DFT results

C16H17ClO6 (space group C2, no. 5) / r2SCAN+rVV10 / electron effective mass m*: 9.40 m_e
chalcopyrite-type CuN2P / GGA-PBEsol / electron effective mass m*: 0.42 m_e
Cu2HgI4 (space group P-42m) / r2SCAN+rVV10 / electron effective mass m*: 0.26 m_e
CaCl6NaSb (space group P312, no. 149) / DFT-LDA / electron effective mass m*: 1.08 m_e
Li8NpO6 (space group R-3, no. 148) / r²SCAN / electron effective mass m*: 38.00 m_e
FeSeO4·H2O (space group C2/c, no. 15) / r2SCAN+U / electron effective mass m*: 0.56 m_e
C7H16F3NO3S (space group P-1, no. 2) / r2SCAN+rVV10 / electron effective mass m*: 1.10 m_e
Br4Cl2Tl2V (space group C2/m, no. 12) / r2SCAN+U+rVV10 / electron effective mass m*: 6.30 m_e
BaHfO6Sc2 (space group P4/mmm, no. 123) / r²SCAN / electron effective mass m*: 0.65 m_e
AuO2Y (space group P6_3/mmc, no. 194), -1.5% uniaxial strain along [11-20] / AM05 / electron effective mass m*: 0.47 m_e
Ba2MnPaS5 (space group Cmc21) / r2SCAN+rVV10 / electron effective mass m*: 0.74 m_e
Cs2F5KORu (space group I4mm, no. 107) / r²SCAN / electron effective mass m*: 21.00 m_e
Cs2LiYBi2 (space group Ibam) / r2SCAN+rVV10 / electron effective mass m*: 1.70 m_e
Mn2O16Ta4Zn3 (space group P1, no. 1) / r2SCAN+U / electron effective mass m*: 12.00 m_e
F6LiNaPb (space group P-31c, no. 163) / r²SCAN / electron effective mass m*: 1.10 m_e
Co5Na3O10 (space group Cm, no. 8) / r2SCAN+U / electron effective mass m*: 25.00 m_e